formula & symmetry & theory & ΔE$_f$ [eV per atom] & lab value \\
\hline
cubic K$_3$NaZrO$_4$ & P-43m, #215 & HSE06 & -1.76 & - \\
BaCoIO6 & P312 & r²SCAN & -1.39 & - \\
triclinic LaB$_2$O$_4$Cl & P-1, #2 & r²SCAN & -2.96 & - \\
tetragonal NdCuAl$_3$ & I4mm, #107 & r²SCAN & -0.52 & - \\
NiSeS & Pca21 & r2SCAN+rVV10 & -0.30 & - \\
hexagonal Ni$_6$Ge$_2$As & P-62m, #189 & r²SCAN & -0.25 & - \\
orthorhombic Co(BF$_4$)F$_3$ & Cmm2, #35 & r2SCAN+U & -2.22 & - \\
marcasite-type FeSe2 & Pnnm & PET-OMat-S+D3(BJ) (machine-learned potential) & -0.46 & formation enthalpy = -108.7 kJ/mol (298 K) \\
triclinic TlC$_4$N$_3$ & P-1, #2 & r²SCAN & 0.39 & - \\
trigonal BaPbSn & P-3m1, #164 & r2SCAN+rVV10 & -0.67 & - \\
orthorhombic In$_3$BrCl$_2$ & Cmcm, #63 & r2SCAN+rVV10 & -0.92 & - \\
monoclinic KAlWO$_5$ & Cc, #9 & r²SCAN & -2.61 & - \\
monoclinic In$_2$Te$_3$ & C2/m, #12 & PBE+D3(BJ) & -0.20 & In2Te3 (ZnS type, F-43m): formation enthalpy = -199 kJ/mol (298 K) \\
CsZn3PI4 & P3m1 & r2SCAN+rVV10 & -0.81 & - \\
tetragonal RbZn$_4$Sb$_3$ & P4/mmm, #123 & r2SCAN+rVV10 & -0.20 & - \\
tetragonal Ti$_2$NbC$_2$N & I4mm, #107 & PBEsol & -1.16 & - \\